## AgInGeSe4 [I-4]
r2SCAN+rVV10 results
me* in the ab plane: 0.17 m_e
conduction-band effective mass along c: 0.30 m_e

## Ba3Cr2O8 [Cc]
r2SCAN+U results
electron effective mass along b: 19 m_e
electron effective mass at 8° from the a axis: 27 m_e
electron effective mass at 8° from the normal to the ab plane: 42 m_e

## GdYFe2O6 [Pmc21]
r2SCAN+U results
conduction-band effective mass along c: 2.5 m_e
electron effective mass along b: 7.1 m_e
effective mass of electrons along the crystallographic a axis: 8.9 m_e

## Ra2AcNbO6 [C2/m]
r2SCAN meta-GGA results
electron effective mass along b: 0.56 m_e
conduction-band effective mass at 8° from the c axis: 0.61 m_e
mn* at 8° to the bc-plane normal: 2.6 m_e

## BaMg2Al2N4 [Cm]
r2SCAN meta-GGA results
electron effective mass along b: 0.29 m_e
conduction-band effective mass along c: 1.8 m_e
me* (⊥ bc): 2.3 m_e

## BiAsSe3 [P21/m]
r2SCAN+rVV10 results
electron effective mass along b: 0.14 m_e
electron effective mass at 5° from the normal to the ab plane: 0.35 m_e
electron effective mass at 5° from the a axis: 0.53 m_e

## NaRhBr4 [C2/m]
r2SCAN+rVV10 results
electron effective mass along b: 0.57 m_e
electron effective mass at 2° from the a axis: 2.2 m_e
electron effective mass at 2° from the normal to the ab plane: 34 m_e

## Fr2BaNb2O7 [C2/m]
r2SCAN meta-GGA results
effective mass of electrons along the crystallographic a axis: 0.48 m_e
electron effective mass along b: 0.68 m_e